Computed values

RuNiZnSn [P4mm]; DFT (PBE); cell volume V (Z = 1) 58.80 Å³
monoclinic Al6P2As3Sb [Cm]; DFT (PBE); cell volume (24 atoms) 574.0 Å³
orthorhombic magnesium mercury zinc telluride (Mg2HgZnTe4) [Pmm2]; MACE-MPA-0 (machine-learned potential); conventional cell volume (8 atoms) 272.5 Å³
triclinic palladium bismuth antimonide (PdBiSb) [P-1]; DFT (PBE); cell volume V 149.4 Å³; number of formula units Z 2